First-principles data

Within r2SCAN+rVV10, Cs2Hg3S4 (space group Ibam) is found to have a hole mass (along b) of 3.6 m_e, a hole mass (along c) of 3.6 m_e and a hole mass (along a) of 7.1 m_e.

Within hybrid DFT (HSE06), CdAlBSnO6 (space group R3, No. 146) (remark: doubtful: it includes the strain energy of another functional's geometry) is found to have a formation energy of -2.00 eV per atom.

Ba2AuP (space group Fm-3m) (temperature: 600, bands: hse06, carriers: electrons, doping: 19) was studied in perturbation theory (r2SCAN), where its electronic permittivity, as AMSET was given it equals 14.7.

CaCuO(AsO4) (space group P212121, No. 19) was studied in DFT (r2SCAN), where its energy above hull equals 71 meV/atom, its cohesive energy equals 4.57 eV/atom and its density equals 4.28 g/cm³.

Within DFT (r2SCAN), AgScS2 (space group P-3m1, No. 164) is found to have an elastic constant (C11) of 133 GPa, an elastic constant (C12) of 54.2 GPa, an elastic constant (C13) of 49.2 GPa, an elastic constant (C33) of 128 GPa, an elastic constant (C44) of 6.9 GPa and an elastic constant (C14) of 4.2 GPa.

Within r2SCAN+rVV10, amorphous SiZrMgOx (Si:Zr:Mg = 75:16:9) (remark: a learned potential made the glass) is found to have a density of 2.745 g/cm³, a Young's modulus of 70.682 GPa, a mean coordination of the cations of 4.298, a mean bond length of 1.753 Å and a formation energy of -3.046 eV/atom.

Within r2SCAN+rVV10, Pb3Bi2S6 (space group C2/m, No. 12) (T = 300 K) is found to have a lattice thermal conductivity of 0.91 W/(m K), an isotopically pure lattice thermal conductivity of 0.91 W/(m K), a lattice thermal conductivity in 100 nm grains of 0.85 W/(m K), a lattice thermal diffusivity of 0.60 mm²/s, an isochoric heat capacity of 1.52 MJ/(m³ K) and a heat capacity weighted anharmonic linewidth percent of frequency of 6.8.

Within DFT (r2SCAN), Lu6FeSb2(10-10) (space group P-62m, No. 189) (outermost layer Lu, subsurface Sb) is found to have a moment within spheres of topmost atoms (Fe) of 2.35 μB.